DFT results

Q: What does r2SCAN+rVV10 give for InY3Te6 in Cmc2_1?
A: The energy above hull is 50 meV/atom, the cohesive energy is 4.39 eV/atom, the density is 5.78 g/cm³ and the formation energy with spin-orbit coupling is -1.311 eV/atom.